ScNiZn₄ (C2/m)
functional: r2SCAN
unscreened intraband plasma energy: 4.69 eV
lowest unscreened intraband plasma energy over electric-field directions: 3.91 eV
lowest-energy plasmon: 13.19 eV
−ε′/ε″ (633 nm): 0.43
solar energy absorption of an opaque layer: 33 %
T_vis of a 10 nm film: 25 %

FrNbCl₆ (C2/c)
functional: r²SCAN+rVV10
volume per atom: 29 Å3/atom

HfSn₃S₅Se₃ (Pm), two-dimensional (2D) nanosheet, 1 layer
functional: HSE06+D3
⟨dNN⟩: 2.572 Å
z_max − z_min of the atomic positions: 3.243 Å
a: 3.698 Å
unit cell dimension b: 12.85 Å

NaBi2US6 (R3)
functional: r²SCAN+rVV10 shifted to the HSE06 gap
n∞: 2.80
ion-clamped dielectric constant: 7.82
optical constant n at 589 nm: 3.11
static electronic birefringence: 0.046
Δn(589 nm): 0.059
direct absorption edge (α = 1 μm⁻¹): 2.65 eV

AgPuSe₂ (P4̄2₁m)
functional: r²SCAN+rVV10
magnetisation μ0M: 0.57 T

MgTa₂S₄ (Imm2), at 600 K
functional: r2SCAN
v_median of heat carriers along the axis of smallest κ: 3.2 km s⁻¹
median phonon lifetime (heat-carrying modes, minimum-κ direction): 14 ps

BaWN₃ (P2₁/c)
functional: r2SCAN
net spin moment: 0.0 Bohr magnetons per atom

HgZnSe₂ (Pmn2₁)
functional: r²SCAN+rVV10
energy above hull (E_hull): 33 meV/atom
atomisation energy per atom: 2.46 eV per atom
density: 6.91 g/cm3
ΔHf (incl. SOC): -0.514 eV per atom